Simulation summary

1. AuAlS2 (P2/c): HSE06 mean bond length at the S site for 4-fold coordination 2.398 Å